Computed values

NiPdV2O8 in No. 164 was studied in r²SCAN+U, where its elastic constant (C11) equals 209 GPa, its elastic constant (C12) equals 128 GPa, its elastic constant (C13) equals 71.6 GPa, its elastic constant (C33) equals 153 GPa, its elastic constant (C44) equals 34.8 GPa and its elastic constant (C14) equals -0.8 GPa. Within r2SCAN, Ba6Sc2Al4O15 in P2/c is found to have an elastic constant (C11) of 142 GPa, an elastic constant (C12) of 59.9 GPa, an elastic constant (C13) of 82.3 GPa, an elastic constant (C22) of 230 GPa, an elastic constant (C23) of 66.1 GPa and an elastic constant (C33) of 185 GPa. Within r²SCAN+rVV10, ordered VTe1.5Se0.5 in No. 6 is found to have an elastic constant (C46) of -8.1 GPa. Within r2SCAN, LiMgInMo3O12 in P-1 is found to have an elastic constant (C11) of 135 GPa, an elastic constant (C12) of 41.7 GPa, an elastic constant (C13) of 33.0 GPa, an elastic constant (C22) of 109 GPa, an elastic constant (C23) of 54.9 GPa and an elastic constant (C33) of 97.9 GPa. Cs3GaS3 in No. 12 was studied in r²SCAN+rVV10, where its elastic constant (C46) equals 1.3 GPa. Within r2SCAN, LaPtSbO6 in No. 149 is found to have an elastic constant (C11) of 254 GPa, an elastic constant (C12) of 142 GPa, an elastic constant (C13) of 108 GPa, an elastic constant (C33) of 171 GPa, an elastic constant (C44) of 59.8 GPa and an elastic constant (C15) of 18.1 GPa. Within r2SCAN, Zr5Al3 in No. 140 is found to have an elastic constant (C11) of 210 GPa, an elastic constant (C12) of 59.4 GPa, an elastic constant (C13) of 61.6 GPa, an elastic constant (C33) of 182 GPa, an elastic constant (C44) of 41.6 GPa and an elastic constant (C66) of 75.5 GPa. Within r2SCAN, TiVMo6 in No. 123 is found to have an elastic constant (C11) of 360 GPa, an elastic constant (C12) of 217 GPa, an elastic constant (C13) of 153 GPa, an elastic constant (C33) of 422 GPa, an elastic constant (C44) of 73.4 GPa and an elastic constant (C66) of 134 GPa. Rb2SrP2O7 in No. 15 was studied in r2SCAN, where its elastic constant (C46) equals 1.7 GPa. Within r²SCAN+rVV10, CuHgInTe3 in Cm is found to have an elastic constant (C11) of 81.9 GPa, an elastic constant (C12) of 29.2 GPa, an elastic constant (C13) of 35.5 GPa, an elastic constant (C22) of 77.3 GPa, an elastic constant (C23) of 37.6 GPa and an elastic constant (C33) of 71.7 GPa. Ni2VS3 in No. 11 was studied in r²SCAN+rVV10, where its elastic constant (C44) equals 59.2 GPa, its elastic constant (C55) equals 29.8 GPa, its elastic constant (C66) equals 24.3 GPa, its elastic constant (C15) equals 8.8 GPa, its elastic constant (C25) equals 12.1 GPa and its elastic constant (C35) equals 37.9 GPa. Within r²SCAN+U, SrMn2(P2O7)2 in No. 2 is found to have an elastic constant (C24) of 5.6 GPa, an elastic constant (C25) of -14.8 GPa, an elastic constant (C26) of 1.0 GPa, an elastic constant (C34) of -15.9 GPa, an elastic constant (C35) of -8.8 GPa and an elastic constant (C36) of 15.7 GPa. Ta4BAs in No. 124 was studied in r2SCAN, where its elastic constant (C11) equals 403 GPa, its elastic constant (C12) equals 135 GPa, its elastic constant (C13) equals 165 GPa, its elastic constant (C33) equals 345 GPa, its elastic constant (C44) equals 118 GPa and its elastic constant (C66) equals 148 GPa. K4UO5 in No. 2 was studied in r2SCAN, where its elastic constant (C24) equals -2.2 GPa, its elastic constant (C25) equals -1.0 GPa, its elastic constant (C26) equals -11.1 GPa, its elastic constant (C34) equals 4.3 GPa, its elastic constant (C35) equals -1.6 GPa and its elastic constant (C36) equals 1.6 GPa. Within r2SCAN, Rb2Al2O(BO3)2 in P21/c is found to have an elastic constant (C46) of -9.1 GPa. Within r²SCAN+U, FeAl2(PO4)3 in P1 is found to have an elastic constant (C45) of 0.2 GPa, an elastic constant (C46) of -0.2 GPa and an elastic constant (C56) of 0.2 GPa. Within r²SCAN+U+rVV10, TiCl3 in No. 144 is found to have an elastic constant (C15) of -0.8 GPa. C16H18N4Na2O12V2 in No. 2 was studied in r²SCAN+rVV10, where its elastic constant (C44) equals 8.5 GPa, its elastic constant (C55) equals 7.1 GPa, its elastic constant (C66) equals 17.1 GPa, its elastic constant (C14) equals 1.3 GPa, its elastic constant (C15) equals 0.1 GPa and its elastic constant (C16) equals 1.1 GPa. In2CrF5 in No. 2 was studied in r²SCAN+U, where its elastic constant (C11) equals 45.5 GPa, its elastic constant (C12) equals 12.1 GPa, its elastic constant (C13) equals 8.0 GPa, its elastic constant (C22) equals 80.8 GPa, its elastic constant (C23) equals 10.2 GPa and its elastic constant (C33) equals 6.8 GPa. Mg3Pd4Al7 in No. 12 was studied in r2SCAN, where its elastic constant (C11) equals 116 GPa, its elastic constant (C12) equals 92.3 GPa, its elastic constant (C13) equals 84.2 GPa, its elastic constant (C22) equals 129 GPa, its elastic constant (C23) equals 86.5 GPa and its elastic constant (C33) equals 132 GPa. Sc2HfZrAs4 in No. 10 was studied in r2SCAN, where its elastic constant (C46) equals 29.0 GPa. Within r²SCAN+U+rVV10 and HSE06, MnZrF6·5H2O in C2 is found to have an elastic constant (C46) of 0.4 GPa. MgTaF6 in No. 2 was studied in r2SCAN, where its elastic constant (C11) equals 39.1 GPa, its elastic constant (C12) equals -21.8 GPa, its elastic constant (C13) equals 12.2 GPa, its elastic constant (C22) equals 57.0 GPa, its elastic constant (C23) equals 19.9 GPa and its elastic constant (C33) equals 80.4 GPa. Within r²SCAN+rVV10, PtAlTe4 in No. 12 is found to have an elastic constant (C46) of -18.4 GPa.